DFT results

r2SCAN gives La4Co2Ag (Cmcm) a Fermi-level density of states of 0.78 per eV per atom.

r2SCAN gives the complex formed by Al replacing Si and vanadium replacing Si in 4H-SiC (P63mc) an ε(0/-1) − E_v of 1.45 eV and an ε(-1/-2) − E_v of 2.36 eV.

r2SCAN gives PdCu4Zn15 (P4/mmm) an ε″ (interband, 3 eV) of 9.4 and an ε″ (interband, 5 eV) of 5.7.

r2SCAN gives La12Ni6P (Im-3) an absorption cross section per unit volume of a small sphere in water from 400 to 700 nm of 18 μm²/μm³ and an absorption cross section per unit volume of a small sphere in water from 700 to 1350 nm of 5.2 μm²/μm³.

r2SCAN predicts that Y3Se2S (P-3m1) has a daylight transmittance of a 10 nm film of 76 %, a hyperbolic bandwidth of 0.00 eV and an average interband ε₂ between 800 and 2500 nm of 9.0.

r2SCAN with HSE06 band edges gives Si replacing B (Si_{B}) in CaB4S7 (Pmn21) (Wyckoff position 4b at (0.12, 0.67, 0.37), most favourable chemical potential limit for the defect) an E_f(q = +1, E_F = E_VBM) of -0.34 eV and an E_f(q = -1, E_F = E_VBM) of 5.10 eV.

r2SCAN gives Cu8Si29Se11 (Pmm2) a density ρ of 3.73 g cm⁻³, a ΔE vs. competing phases of 59 meV per atom, an atomization energy per atom of 4.19 eV/atom and a total DOS at the Fermi energy of 0.14 per eV per atom.

r2SCAN+U gives Fe6O7F5 (C2) (T = 600 K) a κ_lat (a axis) of 2.9 W/(m K), a κ_L,b of 3.9 W/(m K) and a lattice thermal conductivity along [001] of 2.3 W/(m K).

r2SCAN gives wurtsalt ZnZrN2 (P3m1) a largest squared electromechanical coupling factor for thickness-shear vibration of 8.4 %, a highest transverse thin-film piezoelectric coefficient e_31,f of 2.71 C m⁻² and a highest figure of merit for piezoelectric energy harvesting of 17.6 GPa.

r2SCAN + spin-orbit coupling predicts that AgCuGa2Se4 (I-4) (remark: The undoped crystal's own electrons and holes change the coefficient by 10 μV/K or more up to 10¹⁸ per cm³ at 600 K and up to 10¹⁹ at 900 K, and the second set's often at heavier doping and lower temperature too. Those values, of which some even have their sign reversed, hang on the gap, and on giving electrons and holes the same relaxation time. r2SCAN usually makes a gap too narrow. HSE06 gives these bands a gap of 1.28 eV) has an intrinsic Seebeck coefficient at 300 K with DOS scattering of -913 μV K⁻¹, an intrinsic Seebeck coefficient at 600 K with DOS scattering of -441 μV K⁻¹ and an intrinsic Seebeck coefficient at 900 K with DOS scattering of -276 μV K⁻¹.

DD-RSH-CAM predicts that the Te vacancy (V_{Te}) in Ba3SnTeS4 (Cmcm) (remark: further charges may be stable) has an ε(+2/0) − E_v of 1.25 eV and an E_c − ε(+2/0) of 2.12 eV.

r2SCAN0 predicts that In4Te3 (Pnnm) (geometry from r2SCAN plus rVV10 nonlocal correlation) has a calculated VBM–CBM gap of 1.18 eV. Measurements on it find a band gap of 0.48 eV (In4Se3 type, orthorhombic, direct).

r2SCAN+U predicts that Ag2FeInO4 (P-3m1) has an average iron spin moment with its induced spin polarisation included of 5 Bohr magnetons.

HSE06 + spin-orbit coupling gives holes in ZnScGaO4 (R3m) a thermopower at 300 K for a doping level of 1e+18 cm⁻³ of 690 μV K⁻¹, a thermopower at 300 K for a doping level of 1e+19 cm⁻³ of 492 μV K⁻¹, a thermopower at 300 K for a doping level of 1e+20 cm⁻³ of 295 μV K⁻¹ and a thermopower at 300 K for a doping level of 1e+21 cm⁻³ of 109 μV K⁻¹.

r2SCAN predicts that SrPdRuO6 (P312) has a total magnetic moment per atom of 0.22 μ_B/atom.

r2SCAN predicts that Hf4Ni15Sn (P4/mmm) has a volume per atom of 12.6 Å³ per atom.